Calculated properties

According to r²SCAN+rVV10, Fm-3m Ag(110) on P63/mmc MnSb(10-10) has a work of separation of 1.57 J/m², a shortest distance across of 2.75 Å and a contact potential of -0.421 eV.
According to r2SCAN meta-GGA, stannite-type Cu<sub>2</sub>ZnSiTe<sub>4</sub> (remark: without LO-TO splitting) has a top optical phonon of 347 cm⁻¹.
At the PBEsol+DMFT level, NiCo<sub>6</sub>Ag [P4/mmm] (at 3 GPa) shows a largest lasting moment of a d shell in the paramagnet of 1.400 μB, a largest instantaneous moment of a d shell of 1.791 μB and a mass enhancement of the quasiparticles of 3.537.
At the r2SCAN meta-GGA level, RhAuZn<sub>2</sub> [P4/mmm] (remark: metallic, and in good metals electrons carry most of the heat) shows an electronic thermal conductivity by Wiedemann Franz at 300 K of 100 W/(m K), a bulk over shear modulus of 2.49, a longitudinal sound speed of 4.56 km/s, a transverse sound speed of 2.33 km/s, a mean sound speed of 2.61 km/s, a Debye temperature of 320 K and a minimum lattice thermal conductivity of 0.87 W/(m K).